Calculated properties

formula, symmetry, theory, result
Ag1 P1 Sc4, F-43m, DFT (r2SCAN), energy above the convex hull 22 meV per atom; cohesive energy E_c 4.40 eV/atom; total DOS at the Fermi energy 0.87 per eV per atom; Sommerfeld constant without mass enhancement 12.30 mJ/(mol K²); calculated density 4.32 g/cm³
Ca1 Pd1 Pt8 Sr2, R-3m, DFT (r2SCAN), energy above the convex hull 71 meV per atom; cohesive energy E_c 5.34 eV/atom; total DOS at the Fermi energy 0.64 per eV per atom; Sommerfeld constant without mass enhancement 18.0 mJ/(mol K²); calculated density 13.68 g/cm³; formation energy per atom including spin-orbit coupling -0.711 eV/atom